DFT results

Formula; Space group; Functional; Result
KPb2IrO6; Pnnm; r²SCAN; "energy above the convex hull 31 meV atom⁻¹; crystal binding energy relative to isolated atoms 4.23 eV atom⁻¹; density of states at the Fermi level 0.19 per eV per atom; γ_band 4.5 mJ/(mol K²); calculated density 8.23 g cm⁻³; ΔE_f with SOC -1.115 eV atom⁻¹"
C1 La3 Te1; Pnma, orthorhombic; r2SCAN+rVV10; "energy above the convex hull 0.0 meV atom⁻¹; crystal binding energy relative to isolated atoms 5.46 eV atom⁻¹; density of states at the Fermi level 0.39 per eV per atom; γ_band 4.60 mJ/(mol K²); calculated density 6.67 g cm⁻³; ΔE_f with SOC -0.883 eV atom⁻¹"
Ca2Ir4GeP3; P-4m2; r²SCAN; "energy above the convex hull 105 meV atom⁻¹; crystal binding energy relative to isolated atoms 5.52 eV atom⁻¹; density of states at the Fermi level 0.29 per eV per atom; γ_band 6.9 mJ/(mol K²); calculated density 10.25 g cm⁻³; ΔE_f with SOC -0.836 eV atom⁻¹"
Ag3 Ca4 Zn1; Pmm2, orthorhombic; r²SCAN; "energy above the convex hull 6 meV atom⁻¹; crystal binding energy relative to isolated atoms 2.59 eV atom⁻¹; density of states at the Fermi level 0.55 per eV per atom; γ_band 10.40 mJ/(mol K²); calculated density 4.28 g cm⁻³"